Computed values

With HSE06, we obtain for Pb5Cu2Se6 (Cm, no. 8) an optical birefringence at a wavelength of 248 nm based on the HSE06 electronic structure of 0.421 and an index of refraction at λ = 248 nm (HSE06) of 1.66.